First-principles data

## AgCd2AlTe4 (I-42m), +1.5% biaxial strain in the (001) plane
HSE06 results
lowest zone-centre optic mode frequency (negative when imaginary): 35.87 cm^-1

## ordered Hf0.5Zr0.5SiC2 (P3m1)
PET-OMat-S (machine-learned potential) results
lowest zone-centre optic mode frequency (negative when imaginary): 41.39 cm^-1

## La2Rh2Ag (P2/m), +2.4% biaxial strain in the (001) plane
r²SCAN results
lowest zone-centre optic mode frequency (negative when imaginary): 38.91 cm^-1

## Ca2OPo (P4/nmm)
LDA results
lowest zone-centre optic mode frequency (negative when imaginary): 46.77 cm^-1

## ordered CsSnP0.5Sb0.5 (P3m1)
PBEsol results
lowest zone-centre optic mode frequency (negative when imaginary): 34.28 cm^-1

## CuAgZnGeS4 (I-4), on the lattice of CuAgZnSnS4
PBEsol results
lowest zone-centre optic mode frequency (negative when imaginary): 60.68 cm^-1

## ordered Ga0.4Al0.6N (R3m), -1.2% biaxial strain in the (0001) plane
r²SCAN results
lowest zone-centre optic mode frequency (negative when imaginary): 98.47 cm^-1
κl,avg (300 K): 147.2 W/mK
κ_lat ⊥ c at room temperature: 178.3 W/mK
isotopically pure lattice thermal conductivity κ_pure at room temperature, averaged over x, y and z: 158.5 W/mK

## KF2H (R-3m)
PBEsol results
lowest zone-centre optic mode frequency (negative when imaginary): 132.1 cm^-1
⟨ε∞⟩: 1.718
n∞ (orientational average): 1.310
birefringence (ne − no): 0.046
measured: KF2H (I4/mcm): refractive index = 1.327 (at 589 nm, least principal value)

## ordered Ba0.5Sr0.5SeO4 (P-3m1)
PBEsol results
lowest zone-centre optic mode frequency (negative when imaginary): -46.63 cm^-1

## Al5N2P3 (R3m)
r²SCAN results
lowest zone-centre optic mode frequency (negative when imaginary): 79.34 cm^-1

## MgMn3Te4 (P-43m)
r²SCAN results
remark: not the ground state; doubtful: the pseudopotential, basis or grid may have caused an error
lowest zone-centre optic mode frequency (negative when imaginary): -89.11 cm^-1

## Li2ClI (I-42d), +3% biaxial strain in the (001) plane
r²SCAN results
lowest zone-centre optic mode frequency (negative when imaginary): 63.23 cm^-1
⟨ε∞⟩: 2.790
n∞ (orientational average): 1.670
birefringence (ne − no): 0.002

## KBeAs (P-6m2), on the lattice of KBeP
HSEsol results
lowest zone-centre optic mode frequency (negative when imaginary): 119.0 cm^-1

## Nb2Pt (I4/mcm), +1.6% biaxial strain in the (001) plane
r²SCAN results
lowest zone-centre optic mode frequency (negative when imaginary): 84.55 cm^-1

## ScMnPt2 (I4/mmm), on the lattice of TiMnPt2
r²SCAN results
lowest zone-centre optic mode frequency (negative when imaginary): 110.6 cm^-1

## C54 titanium digermanide, +0.5% biaxial strain in the (001) plane
PET-MAD-S 1.6 (machine-learned potential) results
lowest zone-centre optic mode frequency (negative when imaginary): 75.29 cm^-1

## La2PdSi3 (Pmm2), +1% biaxial strain in the (001) plane
PET-MAD-S 1.6 (machine-learned potential) results
lowest zone-centre optic mode frequency (negative when imaginary): 72.30 cm^-1

## CdI2-type nickel dioxide
r²SCAN+D3(BJ) results
lowest zone-centre optic mode frequency (negative when imaginary): 532.7 cm^-1

## Ca3PN3 (P4/mmm)
PET-MAD-S 1.6 (machine-learned potential) results
lowest zone-centre optic mode frequency (negative when imaginary): -418.8 cm^-1

## MoPt2Au2 (P-3m1), +2% uniaxial strain along [1-100], other dimensions held
MACE-MPA-0 (machine-learned potential) results
lowest zone-centre optic mode frequency (negative when imaginary): 21.99 cm^-1

## TiVS2Te2 (P-6m2), on the lattice of TiMoS2Te2
rVV10 results
lowest zone-centre optic mode frequency (negative when imaginary): 25.80 cm^-1

## strontium orthovanadate (R-3m), -2.4% biaxial strain in the (0001) plane
PBEsol results
lowest zone-centre optic mode frequency (negative when imaginary): -54.90 cm^-1
⟨ε∞⟩: 3.998
n∞ (orientational average): 2.000
birefringence (ne − no): 0.008

## SrAu (R-3m)
PET-MAD-S 1.6 (machine-learned potential) results
lowest zone-centre optic mode frequency (negative when imaginary): 43.66 cm^-1

## zinc oxide
rigid-ion Morse (force field) results
lowest zone-centre optic mode frequency (negative when imaginary): 111.0 cm^-1